{"compound": "AgBr", "space_group": "P63/mmc", "method": "rev-vdW-DF2", "unit cell volume [Å³]": 114.3, "number of formula units Z": 2}